DFT results

Compound, Space group, Case, Theory, Remark, Result
orthorhombic scandium rhodium arsenide (ScRhAs), No. 62, -, DFT (r2SCAN), -, plasma frequency 2.74 eV; rms Fermi velocity 2.50 ×10⁵ m/s; resistivity times mean free path 18.9 ×10⁻¹⁶ Ω m²; lowest plasma frequency 1.87 eV; highest plasma frequency 3.15 eV; resistivity times mean free path along best axis 14.6 ×10⁻¹⁶ Ω m²
orthorhombic intermetallic PdZn4, No. 65, -, DFT (r2SCAN), -, nearest neighbours (Zn–Zn) 2.46 Å; nearest neighbours (Pd–Zn) 2.55 Å
tetragonal intermetallic CaGa3Al4, No. 123, -, DFT (PBEsol), -, lowest optical phonon at the zone centre (negative if imaginary) 43.61 cm⁻¹; resistivity from phonons at 300 K (in the basal plane) 16.64 μΩ cm; resistivity from phonons at 300 K (along c) 61.51 μΩ cm; electron-phonon coupling constant λ 0.458; electrons' mean free path at 300 K 8.471 nm
orthorhombic yttrium copper germanide (Y3Cu4Ge4), No. 71, -, DFT (r2SCAN), -, states at the Fermi level 0.19 per eV per atom
orthorhombic CsMoO6P, No. 70, -, hybrid DFT (HSE06), -, calculated band gap 4.32 eV
orthorhombic strontium zirconium oxide (Sr2ZrO4), No. 55, "N atom occupying an O lattice site (N_O), 4g site at (0.21, 0.05, 0)", r²SCAN with HSE06 band edges, further charges may be stable, transition level above valence band (+3/+2) 0.98 eV; transition level below conduction band (+3/+2) 4.13 eV; transition level above valence band (+2/0) 1.49 eV; transition level below conduction band (+2/0) 3.62 eV; transition level above valence band (0/-1) 2.01 eV; transition level below conduction band (0/-1) 3.10 eV
tetragonal yttrium chromium iron silicide (YCrFeSi2), No. 119, -, DFT (r2SCAN), "metallic, and in good metals electrons carry most of the heat", bulk over shear modulus 1.56; longitudinal sound speed 6.74 km/s; transverse sound speed 3.96 km/s; mean sound speed 4.39 km/s; Debye temperature 520 K; minimum lattice thermal conductivity 1.3 W/(m K)
orthorhombic barium gallium germanide (Ba7Ga4Ge9), No. 42, -, DFT (r2SCAN), -, states at the Fermi level per eV per atom of its element (Ba 5d) 0.49; states at the Fermi level per eV per atom of its element (Ga 4s) 0.060; states at the Fermi level per eV per atom of its element (Ga 4p) 0.18; states at the Fermi level per eV per atom of its element (Ge 4s) 0.036; states at the Fermi level per eV per atom of its element (Ge 4p) 0.27